DFT results

orthorhombic CuGdBaSe3 (Cmcm) by r²SCAN+rVV10 => formation energy per atom -1.84 eV atom⁻¹
tetragonal InZnAg2S4 (I-4) by DFT-r2SCAN => reflectance at 450 nm 17 %, reflectance at 550 nm 12 %, reflectance at 633 nm 10 %, reflectance at 650 nm 9 %
tetragonal Sr2Ba2As2O (I4/mmm) by r²SCAN+rVV10 => electron DOS mass mde 0.32 m_0, conduction band effective density of states Nc at 300 K 4.6e+18 cm^-3, energy separation to the next conduction band 1.29 eV, hole eff. mass 0.38 m_0, valence-band density-of-states effective mass 0.86 m_0, effective density of states for holes at T = 300 K 2e+19 cm^-3
SiCl3 (C2/m) by DFT-r2SCAN => one-dimensional √⟨u²⟩ for Si at 0 K 5.8 pm, one-dimensional √⟨u²⟩ for Si at 300 K 17.3 pm, one-dimensional √⟨u²⟩ for Cl at 0 K 7.6 pm, one-dimensional √⟨u²⟩ for Cl at 300 K 22.7 pm
orthorhombic hafnium oxide (Pca2_1), Sc_Hf–Ta_Hf complex by DFT-HSE06 (remark: the host may rearrange around Sc_Hf(+1)) => binding energy for Fermi level at the host's own trapped hole's level (positive = bound) -0.11 eV
Y7Pd2Pt2 (Imm2) by DFT-r2SCAN => nearest-neighbour bond length d(Y–Pd) 2.85 Å, nearest-neighbour bond length d(Y–Pt) 2.85 Å
tetragonal Sn2Mn2Ba (I4/mmm) by HSEsol => net spin moment 0.00 μB per atom
tetragonal AlCd2AgTe4 (I-42m) by HSE06+D3 => calculated Eg (direct) 1.97 eV, calculated band gap including spin-orbit coupling 1.73 eV, mass density 5.77 g/cm3, E_compound − E_competing phases 2 meV/atom
tetragonal Ti2YN3 (I4/mmm), at a pressure of 6 GPa by SevenNet-0 (machine-learned potential) => lowest optical phonon frequency at Γ (imaginary shown as negative) 156.4 cm^-1
scheelite-type lanthanum arsenate, V_As by DFT-HSE06 => trap level Et − Ev (5−/2−) 3.42 eV, trap depth Ec − Et (5−/2−) 2.86 eV
rhombohedral Na5Ge2 (R-3m) by DFT-HSE06 => D(E) averaged from about 0.2 eV below to about 0.2 eV above EF 0.232 states/eV per atom, isotropic shear modulus μ (Hill approximation) 10.35 GPa, Hill-averaged Young's modulus 26.57 GPa, C11 45.72 GPa, C12 16.01 GPa, C13 1.42 GPa
hexagonal NiCrAs (P-62m) by DFT-r2SCAN (remark: metallic, and in good metals electrons carry most of the heat) => Wiedemann–Franz estimate of the electron thermal conductivity in PBEsol at 300 K 8.1 W/mK, K/μ 2.04, longitudinal wave velocity 5.48 km/s, transverse speed of sound 2.98 km/s, vm 3.32 km/s, Debye temperature (ΘD) 416 K, minimum lattice thermal conductivity κ_min 1.1 W/mK